Simulation summary

amorphous Co75B25 | r2SCAN (remark: a learned potential made the glass) | density ρ: 8.22 g cm⁻³
Br3F (Cmc2_1, No. 36) | r2SCAN+D3(BJ) | electron effective mass m*: 0.65 mₑ